{"formula": "Mg15Sn", "sg": "#187", "xc": "r²SCAN", "interband imaginary permittivity ε″ at 0.5 eV": 165, "interband imaginary permittivity ε″ at 0.75 eV": 109, "interband imaginary permittivity ε″ at 1 eV": 76, "interband imaginary permittivity ε″ at 1.25 eV": 45, "interband imaginary permittivity ε″ at 1.5 eV": 28, "interband imaginary permittivity ε″ at 2 eV": 12}
{"formula": "Ba2ZnSnTe5", "sg": "Cmc21", "xc": "r2SCAN+rVV10", "Ba 5d partial density of states at the Fermi level per eV per Ba atom": 0.038, "Zn 3d partial density of states at the Fermi level per eV per Zn atom": 0.004, "Sn 5s partial density of states at the Fermi level per eV per Sn atom": 0.21, "Sn 5p partial density of states at the Fermi level per eV per Sn atom": 0.11, "Te 5s partial density of states at the Fermi level per eV per Te atom": 0.007, "Te 5p partial density of states at the Fermi level per eV per Te atom": 0.25}
{"formula": "KBa4Bi3O", "sg": "#140", "xc": "r2SCAN+rVV10", "distance to the convex hull [meV/atom]": 0.0, "cohesive energy Ec [eV/atom]": 3.75, "ρ_calc [g/cc]": 6.06, "formation energy with SOC [eV/atom]": -1.482}
{"formula": "C7H5NO3S", "sg": "#14", "xc": "r2SCAN+rVV10", "distance to the convex hull [meV/atom]": 269, "cohesive energy Ec [eV/atom]": 5.13, "ρ_calc [g/cc]": 1.69}
{"formula": "Ag3AlSe3", "sg": "#14", "xc": "r2SCAN+rVV10", "nearest-neighbour Al–Se distance [angstrom]": 2.34, "nearest-neighbour Ag–Se distance [angstrom]": 2.53}
{"formula": "BiGaO2S", "sg": "#99", "xc": "r²SCAN", "clamped-ion dielectric permittivity ε(∞)": 6.43, "ε_ionic": 22.2, "n": 2.53, "linear birefringence": 0.254, "electronic zero-frequency reflectivity R(0)": 0.189, "electronic contribution to the polarizability [Å³ per formula unit]": 12.4}
{"formula": "CrPt2Si3", "sg": "Pmc21", "xc": "r²SCAN", "magnitude of ms(Cr) with SOC [μB]": 0.64}
{"formula": "SbTe2", "sg": "#64", "xc": "r2SCAN+rVV10", "Sb 5s partial density of states at the Fermi level per eV per Sb atom": 0.14, "Sb 5p partial density of states at the Fermi level per eV per Sb atom": 0.12, "Te 5s partial density of states at the Fermi level per eV per Te atom": 0.019, "Te 5p partial density of states at the Fermi level per eV per Te atom": 0.57}